PBEsol run on PdAu2Zn2 (space group R-3m), (0001) surface, 9.5 Å film (remark: doubtful) finished: E_vac − EF = 4.64 eV
optB88-vdW run on PdAu2Cu2Zn2 (space group C2/m), (001) surface, 18.8 Å film finished: E_vac − EF = 4.62 eV
v2-sregTM run on Al1 Ta2, slab model of the (101) surface, thickness ~10 Å, Ga replacing the outermost Al atoms finished: E_vac − EF = 4.18 eV
r2SCAN run on CaIrZn3 (space group P4/nmm), (110) surface, ending in CaZn over IrZn2 finished: E_vac − EF = 3.44 eV
r2SCAN run on orthorhombic Al6 Pd5(100) surface (space group Immm, No. 71) finished: E_vac − EF = 4.80 eV
r²SCAN+SOC run on tetragonal Ca1 Ir2 Zr1(110) surface (space group P4/mmm, No. 123), 4.5 Å thick film finished: E_vac − EF = 3.48 eV
r2SCAN run on Nb4ZnSi (space group P4/mcc), (001) surface finished: E_vac − EF = 4.47 eV
r2SCAN run on hexagonal Ag1 Ge1 Sc1(0001) surface (space group P-62m, No. 189), terminated by Ag3Ge2 over Sc3Ge finished: E_vac − EF = 4.72 eV
r2SCAN run on Zr2Sn (space group Pnma), (001) surface, 4.6 Å film finished: E_vac − EF = 4.23 eV
HSE06 run on Ni3 Ta1, slab model of the (0001) surface, thickness ≈ 13 Å finished: E_vac − EF = 5.03 eV
vdW-DF run on In2 La6 N1, slab model of the (111) surface, about 12 Å thick, orientation given in the ordered crystal's axes, with iron in place of the outermost indium (remark: doubtful) finished: E_vac − EF = 2.07 eV
PBEsol run on orthorhombic Si2 Ta3 Ti1(131) surface (space group Cmmm, No. 65) finished: E_vac − EF = 4.42 eV
PBEsol run on ZrCl, neutral Cl-on-Zr antisite in a sheet, 36-atom cell (remark: doubtful) finished: E_vac − EF = 4.39 eV
r2SCAN run on rhombohedral Pd3 Se2(11-20) surface (space group R32, No. 155), terminated by half a plane of Pd over 2 Pd finished: E_vac − EF = 4.97 eV
r2SCAN run on L1₂-ordered Pt3Ag(111) surface, terminated by Pt3Ag over Pt3Ag finished: E_vac − EF = 5.33 eV
r²SCAN+SOC run on orthorhombic Mo2 Pt1 Ti3(010) surface (space group Cmmm, No. 65), 19.9 Å thick film finished: E_vac − EF = 4.31 eV